Computed values

hcp Ag (P6_3/mmc, #194) / DFT-PBE / volume of the unit cell: 35.71 Å³ / number of atoms in the cell: 2
BiCuS (Pnma) / DFT-r2SCAN / volume of the unit cell (12 atoms): 286.6 Å³